First-principles data

PBEsol predicts that Sn$_7$S$_6$Se in R$\bar{3}$, no. 148 has an atomic volume of 24.0 Å3/atom.
r²SCAN+U gives CuFeAlO$_4$ in C222$_1$, no. 20 a calculated VBM–CBM gap of 2.02 eV.